Simulation summary

Q: What does EAM (force field) give for ordered W$_{0.25}$Mo$_{0.75}$ (#123)?
A: The unit cell volume (4 atoms) is 63.03 Å³.

Q: What does r2SCAN+rVV10 give for Li$_{13}$Sb$_{3}$Te$_{2}$ (#12)?
A: The cell volume is 691.2 Å³ and the number of formula units Z is 2.